First-principles data

cubic Ca$_{3}$Co$_{4}$Sn$_{13}$ (#223) by r²SCAN -> mean force-constant self-term for Ca 58 N/m, mean force-constant self-term for Co 131 N/m, mean force-constant self-term for Sn 86 N/m
Zn4MnTe5 (I-4) by r²SCAN+rVV10 -> mean force-constant self-term for Zn 86 N/m, mean force-constant self-term for Mn 96 N/m, mean force-constant self-term for Te 121 N/m
monoclinic Ag$_{2}$CuFeF$_{7}$ (#15) by r²SCAN+U -> mean force-constant self-term for Ag 52 N/m, mean force-constant self-term for Cu 224 N/m, mean force-constant self-term for Fe 333 N/m, mean force-constant self-term for F 105 N/m
triclinic C$_{5}$H$_{6}$AgClN$_{2}$O$_{4}$ (#2) by r²SCAN+rVV10 -> mean force-constant self-term for Ag 99 N/m, mean force-constant self-term for C 814 N/m, mean force-constant self-term for O 333 N/m, mean force-constant self-term for N 721 N/m, mean force-constant self-term for H 244 N/m, mean force-constant self-term for Cl 1274 N/m